Formula, Symmetry, Theory, Result
Sr3BN3, P4/mmm, DFT-PBEsol, unit cell volume 119.7 Å³; number of atoms in the cell 7
RuCr2O6, P42/mnm, PBE+U, unit cell volume (18 atoms) 189.5 Å³; volume per atom 10.53 Å³
Cr8Ni, I4/mmm, DFT-PBEsol, unit cell volume 200.4 Å³; number of atoms in the cell 18
YPtAl, Pnma, DFT-PBE, unit cell volume 238.2 Å³; number of formula units Z 4; volume per atom 19.85 Å³